{"formula": "ScTi₃", "sg": "P6₃/mmc, no. 194", "case": "neutral Sc-site vacancy, 24-atom simulation cell", "xc": "DFT (r2SCAN)", "density of states within about 0.4 eV of the Fermi level [states/eV per atom]": 1.293}